PET-MAD, harmonic, on a structure that the potential relaxed and DFT didn't predicts that LaBiPdS5 in P21 has a minimum optical mode frequency at Γ from a machine-learning force field (MLFF, imaginary modes negative) of 34 1/cm, a ML-potential frequency of the top Gamma-point phonon excluding the LO shift of 439 1/cm, a lowest cell-doubling zone-boundary phonon frequency (MLIP, imaginary modes shown as negative) of 19 1/cm, a MLIP minimum phonon frequency ω_min (negative if imaginary, otherwise 0) of 0 1/cm, an upper limit of the phonon spectrum predicted by an ML potential of 439 1/cm and a ⟨ω_ph⟩ (ML potential) of 183 1/cm.